Ti<sub>4</sub>Ta<sub>2</sub>Nb<sub>2</sub>Mo [No. 2]
functional: r2SCAN
C<sub>44</sub>: 56.6 GPa
C<sub>55</sub>: 48.1 GPa
C<sub>66</sub>: 45.5 GPa
C<sub>14</sub>: 3.3 GPa
C<sub>15</sub>: -1.3 GPa
C<sub>16</sub>: -3.3 GPa

Ca2LaNbO6 [P21/c]
functional: r2SCAN
C<sub>44</sub>: 57.0 GPa
C<sub>55</sub>: 63.3 GPa
C<sub>66</sub>: 60.7 GPa
C<sub>15</sub>: 4.0 GPa
C<sub>25</sub>: 20.0 GPa
C<sub>35</sub>: -18.6 GPa

C<sub>2</sub>H<sub>6</sub>MgO<sub>6</sub> (magnesium formate dihydrate) [No. 61]
functional: r2SCAN+rVV10
C<sub>44</sub>: 52.9 GPa
C<sub>55</sub>: 15.4 GPa
C<sub>66</sub>: 13.2 GPa

Mo<sub>2</sub>ZnC [No. 160]
functional: r2SCAN
C<sub>11</sub>: 334 GPa
C<sub>12</sub>: 84.9 GPa
C<sub>13</sub>: 156 GPa
C<sub>33</sub>: 294 GPa
C<sub>44</sub>: 125 GPa
C<sub>14</sub>: -11.4 GPa

Mn2(SO4)3 [P21/c]
functional: r2SCAN+U
C<sub>44</sub>: 31.6 GPa
C<sub>55</sub>: 28.5 GPa
C<sub>66</sub>: 46.0 GPa
C<sub>15</sub>: 5.6 GPa
C<sub>25</sub>: 2.3 GPa
C<sub>35</sub>: 13.8 GPa

Ti8Rh7Al15 [Imm2]
functional: r2SCAN
C<sub>44</sub>: 103 GPa
C<sub>55</sub>: 98.9 GPa
C<sub>66</sub>: 82.8 GPa

HfSbTe [Immm]
functional: r2SCAN+rVV10
C<sub>11</sub>: 136 GPa
C<sub>12</sub>: 25.9 GPa
C<sub>13</sub>: 71.5 GPa
C<sub>22</sub>: 225 GPa
C<sub>23</sub>: 37.9 GPa
C<sub>33</sub>: 138 GPa

barium hexafluorostannate [R-3, no. 148]
functional: r2SCAN
C<sub>11</sub>: 83.8 GPa
C<sub>12</sub>: 23.0 GPa
C<sub>13</sub>: 15.6 GPa
C<sub>33</sub>: 112 GPa
C<sub>44</sub>: 17.6 GPa
C<sub>14</sub>: -2.3 GPa

C<sub>24</sub>H<sub>26</sub>Cd<sub>2</sub>N<sub>4</sub>O<sub>10</sub> [No. 2]
functional: r2SCAN+rVV10
C<sub>11</sub>: 37.6 GPa
C<sub>12</sub>: 21.1 GPa
C<sub>13</sub>: 17.8 GPa
C<sub>22</sub>: 66.2 GPa
C<sub>23</sub>: 16.4 GPa
C<sub>33</sub>: 32.2 GPa

RhAu<sub>2</sub>Zn<sub>2</sub> [No. 65]
functional: r2SCAN
remark: elastically unstable
C<sub>11</sub>: 184 GPa
C<sub>12</sub>: 142 GPa
C<sub>13</sub>: 130 GPa
C<sub>22</sub>: 225 GPa
C<sub>23</sub>: 121 GPa
C<sub>33</sub>: 148 GPa

Pt<sub>7</sub>InB<sub>2</sub> [No. 21]
functional: r2SCAN
C<sub>55</sub>: 142 GPa
C<sub>66</sub>: 59.2 GPa

Zr2SeS2 [C2/m]
functional: r2SCAN
C<sub>11</sub>: 149 GPa
C<sub>12</sub>: 34.4 GPa
C<sub>13</sub>: 54.6 GPa
C<sub>22</sub>: 150 GPa
C<sub>23</sub>: 53.5 GPa
C<sub>33</sub>: 123 GPa

C12H10ClFN2O2 [P-1]
functional: r2SCAN+rVV10
C<sub>45</sub>: -0.2 GPa
C<sub>46</sub>: -0.3 GPa
C<sub>56</sub>: -1.6 GPa

hcp cesium
functional: r2SCAN
C<sub>11</sub>: 2.4 GPa
C<sub>12</sub>: 2.0 GPa
C<sub>13</sub>: 1.0 GPa
C<sub>33</sub>: 3.4 GPa
C<sub>44</sub>: 0.5 GPa

LiH<sub>2</sub>PO<sub>4</sub> (lithium dihydrogen phosphate) [No. 33]
functional: r2SCAN
C<sub>44</sub>: 22.6 GPa
C<sub>55</sub>: 22.8 GPa
C<sub>66</sub>: 23.4 GPa

InGeIrO<sub>6</sub> [No. 163]
functional: r2SCAN
C<sub>11</sub>: 350 GPa
C<sub>12</sub>: 170 GPa
C<sub>13</sub>: 126 GPa
C<sub>33</sub>: 210 GPa
C<sub>44</sub>: 83.0 GPa
C<sub>15</sub>: 7.2 GPa

ScZrPt<sub>6</sub> [No. 123]
functional: r2SCAN
C<sub>11</sub>: 330 GPa
C<sub>12</sub>: 177 GPa
C<sub>13</sub>: 181 GPa
C<sub>33</sub>: 328 GPa
C<sub>44</sub>: 127 GPa
C<sub>66</sub>: 127 GPa

vanadium dioxide(M2)
functional: r2SCAN+U
C<sub>11</sub>: 309 GPa
C<sub>12</sub>: 155 GPa
C<sub>13</sub>: 187 GPa
C<sub>22</sub>: 391 GPa
C<sub>23</sub>: 159 GPa
C<sub>33</sub>: 303 GPa

Ba<sub>2</sub>Fe<sub>4</sub>AsP<sub>3</sub> [No. 38]
functional: r2SCAN
C<sub>11</sub>: 136 GPa
C<sub>12</sub>: 26.6 GPa
C<sub>13</sub>: 43.2 GPa
C<sub>22</sub>: 121 GPa
C<sub>23</sub>: 39.0 GPa
C<sub>33</sub>: 95.5 GPa

C<sub>10</sub>H<sub>8</sub>CdCl<sub>2</sub>I<sub>2</sub>N<sub>2</sub> [No. 14]
functional: r2SCAN+rVV10
C<sub>11</sub>: 19.5 GPa
C<sub>12</sub>: 6.5 GPa
C<sub>13</sub>: 7.5 GPa
C<sub>22</sub>: 22.0 GPa
C<sub>23</sub>: 14.0 GPa
C<sub>33</sub>: 11.4 GPa

KSbP2Se6 [P21]
functional: r2SCAN+rVV10 and r2SCAN
C<sub>46</sub>: 3.2 GPa

ZrTi<sub>4</sub>Mn [No. 12]
functional: r2SCAN
C<sub>11</sub>: 225 GPa
C<sub>12</sub>: 86.3 GPa
C<sub>13</sub>: 81.2 GPa
C<sub>22</sub>: 211 GPa
C<sub>23</sub>: 73.2 GPa
C<sub>33</sub>: 212 GPa

AgAu5Ga [P4/mmm]
functional: r2SCAN
C<sub>11</sub>: 148 GPa
C<sub>12</sub>: 116 GPa
C<sub>13</sub>: 119 GPa
C<sub>33</sub>: 138 GPa
C<sub>44</sub>: 34.8 GPa
C<sub>66</sub>: 12.0 GPa

Sc<sub>3</sub>MgHf<sub>2</sub> [No. 123]
functional: r2SCAN
C<sub>11</sub>: 124 GPa
C<sub>12</sub>: 24.3 GPa
C<sub>13</sub>: 48.7 GPa
C<sub>33</sub>: 88.6 GPa
C<sub>44</sub>: 53.6 GPa
C<sub>66</sub>: 20.9 GPa

Y<sub>6</sub>CoSe<sub>5</sub> [No. 12]
functional: r2SCAN
C<sub>11</sub>: 125 GPa
C<sub>12</sub>: 35.4 GPa
C<sub>13</sub>: 43.9 GPa
C<sub>22</sub>: 118 GPa
C<sub>23</sub>: 40.9 GPa
C<sub>33</sub>: 117 GPa

PdPt<sub>2</sub>Te<sub>4</sub> [No. 12]
functional: r2SCAN
C<sub>46</sub>: -2.4 GPa

KLiSi<sub>2</sub>O<sub>5</sub> [No. 4]
functional: r2SCAN
C<sub>44</sub>: 50.5 GPa
C<sub>55</sub>: 22.5 GPa
C<sub>66</sub>: 37.3 GPa
C<sub>15</sub>: 8.8 GPa
C<sub>25</sub>: -2.2 GPa
C<sub>35</sub>: 1.3 GPa

CsTlHg<sub>2</sub>Se<sub>4</sub> [No. 23]
functional: r2SCAN+rVV10
C<sub>44</sub>: 5.2 GPa
C<sub>55</sub>: 9.0 GPa
C<sub>66</sub>: 13.7 GPa

BaFeTeO<sub>6</sub> [No. 149]
functional: r2SCAN+U
C<sub>11</sub>: 186 GPa
C<sub>12</sub>: 89.9 GPa
C<sub>13</sub>: 52.5 GPa
C<sub>33</sub>: 116 GPa
C<sub>44</sub>: 35.7 GPa
C<sub>15</sub>: -17.7 GPa

Mn<sub>2</sub>Co [No. 12]
functional: r2SCAN
C<sub>44</sub>: 16.6 GPa
C<sub>55</sub>: 114 GPa
C<sub>66</sub>: 116 GPa
C<sub>15</sub>: 4.0 GPa
C<sub>25</sub>: 2.2 GPa
C<sub>35</sub>: 1.3 GPa

Ti6CN5 [C2/m]
functional: r2SCAN
C<sub>46</sub>: 16.5 GPa

Sm [Fm-3m]
functional: r2SCAN
C<sub>11</sub>: 49.5 GPa
C<sub>12</sub>: 29.3 GPa
C<sub>44</sub>: 28.4 GPa